According to PBEsol+DMFT, LuFeC2 (space group P4/nmm) has a Sommerfeld coefficient γ of 12.264 mJ/(mol K²).
According to PBEsol+DMFT, a (110) thin film of Zr3Ti2Zn (~9 Å thick, outermost Ti replaced by V) has a Sommerfeld coefficient γ of 19.722 mJ/(mol K²).
At the PBEsol+DMFT level, VW2 (space group I4/mmm) shows a Sommerfeld coefficient γ of 3.324 mJ/(mol K²).
At the PBEsol+DMFT level, the (001) facet of CoTi2Se4 (space group C2/m) (10.7 Å thick) shows a Sommerfeld coefficient γ of 22.659 mJ/(mol K²).